Computed values

ordered MgTe0.75Se0.25 in P-4m2, conduction-band electrons by PBEsol on HSE06 bands + SOC → DOS effective mass including valley degeneracy at 300 K 0.22 m0, effective density of states (300 K) 0.26 ×10¹⁹ per cm³, modelled thermopower at 300 K for a carrier density of 1 × 10¹⁸ cm⁻³ -260 uV/K, modeled (S²σ)_max at 300 K 4.0 μW/(cm K²), optical dielectric constant 4.80, static dielectric constant ε0 7.3
CuAu-ordered Ga0.5Al0.5As in P-4m2, p-type conduction by PBEsol on HSE06 bands + SOC → DOS effective mass including valley degeneracy at 300 K 0.59 m0, effective density of states (300 K) 1.1 ×10¹⁹ per cm³, modelled thermopower at 300 K for a carrier density of 1 × 10¹⁸ cm⁻³ 410 uV/K, modeled (S²σ)_max at 300 K 21 μW/(cm K²), optical dielectric constant 9.40, static dielectric constant ε0 11.4
LiNbO2 in P63/mmc, electrons by PBEsol on HSE06 bands + SOC → DOS effective mass including valley degeneracy at 300 K 2.7 m0, effective density of states (300 K) 11 ×10¹⁹ per cm³, modelled thermopower at 300 K for a carrier density of 1 × 10¹⁸ cm⁻³ -580 uV/K, modeled (S²σ)_max at 300 K 5.1 μW/(cm K²), optical dielectric constant 7.50, static dielectric constant ε0 14.0